Ag2HgSiSe2S2 (C2) | perturbation theory (r²SCAN) | electronic permittivity, as AMSET was given it: 7.7
Ca6CBi2 (Fm-3m), temperature: 900, bands: hse06, carriers: electrons, doping: 19 | perturbation theory (r²SCAN) | electronic permittivity, as AMSET was given it: 13.4